{"formula": "rock-salt TiC", "xc": "GGA-PBEsol", "unit-cell volume (Z = 4) [Å³]": 79.12, "volume per atom [Å³]": 9.890}
{"formula": "Li₂CoSi₃", "sg": "P4₃32", "xc": "r²SCAN", "unit-cell volume [Å³]": 313.9, "number of formula units Z": 4}
{"formula": "Hg₂Zn₃STe₄", "sg": "R3m", "xc": "HSE", "unit-cell volume (hexagonal axes, 30 atoms) [Å³]": 887.2}
{"formula": "TiSnSe₄", "sg": "P-3m1", "xc": "optB86b-vdW", "unit-cell volume (6 atoms) [Å³]": 144.2}
{"formula": "MoGa₅", "sg": "P6₃22", "xc": "r²SCAN", "unit-cell volume (12 atoms) [Å³]": 186.8}
{"formula": "SrYb₄Si₅O₁₇", "sg": "P2₁/m", "xc": "r²SCAN", "unit-cell volume (Z = 2) [Å³]": 694.4}
{"formula": "Rb₃CaY₃Te₇", "sg": "P3m1", "xc": "BEEF-vdW", "unit-cell volume [Å³]": 537.7, "number of formula units Z": 1}
{"formula": "CuNbO4", "sg": "P2/c", "xc": "r²SCAN", "unit-cell volume (Z = 2) [Å³]": 126.2}
{"formula": "ScZrRu₂", "sg": "Fm-3m", "xc": "GGA-PBEsol", "unit-cell volume [Å³]": 261.7, "number of formula units Z": 4}
{"formula": "VCoGe", "sg": "P-43m", "xc": "r²SCAN", "unit-cell volume (12 atoms) [Å³]": 169.5}
{"formula": "Ti3MoCo8", "sg": "P-4m2", "xc": "SevenNet-l3i5 (machine-learned potential)", "unit-cell volume (12 atoms) [Å³]": 146.8}
{"formula": "WMnAl2", "sg": "P4mm", "xc": "r²SCAN", "unit-cell volume (4 atoms) [Å³]": 54.36, "volume per atom [Å³]": 13.59}